Hf₂TiSe₆ in C2/m, No. 12; r2SCAN+rVV10 (remark: doubtful: the gap is so narrow that the bands may be inverted); conduction-band effective mass: 0.60 m_0
SrGe4O9 in C2; HISS; conduction-band effective mass: 0.38 m_0
CSe2 in Pa-3, at 1 GPa; DFT-LDA; conduction-band effective mass: 1.26 m_0
Sb₄Se₄BrCl₃ in P3m1, No. 156; r²SCAN; conduction-band effective mass: 0.29 m_0
SrMg₂F₆ in P3̄1m, No. 162; DFT-LDA; conduction-band effective mass: 0.53 m_0
In3GaSeS3 in Pm; r²SCAN; conduction-band effective mass: 0.41 m_0
Cs₂VTe₂Se in C2/m, No. 12; r2SCAN+rVV10; conduction-band effective mass: 3.20 m_0
IrSnSe in P2₁/c, No. 14; SOGGA11; conduction-band effective mass: 2.41 m_0